DFT results

crystal; space group; functional; result
V₆NiGe; Pm3̄, #200; DFT-r2SCAN; "unit cell volume (Z = 1) 103.3 Å³; volume per atom 12.91 Å³"
Y₄Co₃Pt; P4/mmm, #123; DFT-PBEsol; "unit cell volume 148.7 Å³; number of formula units Z 1"
Pb₃Zr₂TiO₉; P3m1, #156; PBE+U; unit cell volume (15 atoms) 214.5 Å³
Ti₄IrZn; C2/m, #12; DFT-r2SCAN; unit cell volume (12 atoms) 187.8 Å³
Cs₂Tl₂Te₂Se; P1̄, #2; DFT-PBEsol; unit cell volume (7 atoms) 295.3 Å³
Sr₃Ni₂Ge₃; Cmcm, #63; DFT-r2SCAN; unit cell volume (32 atoms) 737.9 Å³
ZrPtGe; F4̄3m, #216; DFT-PBE; unit cell volume (12 atoms) 239.0 Å³
Bi₂TiAlO₆; P4/mmm, #123; DFT-PBEsol; "unit cell volume 113.7 Å³; number of formula units Z 1"